{"formula": "Ba2Zn2P3", "sg": "C2/m", "xc": "r²SCAN+rVV10", "44 component of the elastic stiffness tensor in Voigt notation [GPa]": 43.5, "55 component of the elastic stiffness tensor in Voigt notation [GPa]": 35.9, "66 component of the elastic stiffness tensor in Voigt notation [GPa]": 31.9, "15 component of the elastic stiffness tensor in Voigt notation [GPa]": -3.5, "25 component of the elastic stiffness tensor in Voigt notation [GPa]": 2.1, "35 component of the elastic stiffness tensor in Voigt notation [GPa]": 5.0}
{"formula": "ordered InP0.75As0.25", "sg": "Pmm2", "xc": "r2SCAN", "remark": "without LO-TO splitting", "top zone-centre optical mode [cm^-1]": 331}
{"formula": "Na3WO3F3", "sg": "R3", "xc": "GW (G0W0 from PBE)", "computed bandgap energy [eV]": 7.8}
{"formula": "YScSe2O6F2", "sg": "Pm", "case": "+1.6% biaxial strain in the (010) plane", "xc": "TASK", "computed bandgap energy [eV]": 4.8}